{"compound": "strontium metavanadate", "space_group": "Pbcn, no. 60", "method": "HSE06", "cell volume V [Å³]": 445.0, "number of formula units Z": 4}
{"compound": "scandium hafnium tin nitride (ScHfSnN)", "space_group": "P6̄m2, no. 187", "method": "r2SCAN", "cell volume V [Å³]": 133.4, "number of formula units Z": 2, "volume per atom [Å³]": 16.68}
{"compound": "zinc ruthenium osmium fluoride (Zn₃RuOs₂F₁₈)", "space_group": "P3, no. 143", "method": "PBEsol", "cell volume V (24 atoms) [Å³]": 312.2, "volume per atom [Å³]": 13.01}
{"compound": "NbMnIrAl", "space_group": "F-43m", "method": "HSE06", "cell volume V [Å³]": 223.9, "number of formula units Z": 4}
{"compound": "KNa2", "space_group": "Fd-3m", "method": "r2SCAN+rVV10", "cell volume V (24 atoms) [Å³]": 1163}
{"compound": "intermetallic Ca₄AuGa₃", "space_group": "Pmm2, no. 25", "method": "r2SCAN", "cell volume V [Å³]": 206.8, "number of atoms in the cell": 8, "volume per atom [Å³]": 25.85}
{"compound": "MnPd7Sb2Te2", "space_group": "I4/mmm", "method": "r2SCAN", "cell volume V (Z = 2) [Å³]": 482.9}
{"compound": "manganese nickel silicide (MnNi₄Si)", "space_group": "C2/m, no. 12", "method": "r2SCAN", "cell volume V [Å³]": 131.0, "number of atoms in the cell": 12}
{"compound": "rock-salt scandium monocarbide", "method": "LDA", "cell volume V [Å³]": 96.76, "number of formula units Z": 4, "volume per atom [Å³]": 12.10}
{"compound": "InVC2", "space_group": "R3m", "method": "PET-OMat-S (machine-learned potential)", "cell volume V (hexagonal axes, 12 atoms) [Å³]": 169.4}
{"compound": "monoclinic germanium monophosphide", "method": "B3LYP", "remark": "it relaxed far from the starting structure", "cell volume V (24 atoms) [Å³]": 889.9}
{"compound": "MgZr₄(PO₄)₆", "space_group": "Pc, no. 7", "method": "r2SCAN", "cell volume V [Å³]": 993.3, "number of atoms in the cell": 70}